Simulation summary

Compound & System & Method & Interlayer binding energy of the bilayer [J/m^2] \\
\hline
ordered InSe₀.₅S₀.₅ & 2D sheet, bilayer, parallel stacking, S above a hollow site & r2SCAN+D3(BJ) & 0.249 \\
In₂Ca₂S₅ & 2D sheet, 2L, θ = 0°, S aligned over a deeper S atom & r2SCAN+rVV10 & 0.250 \\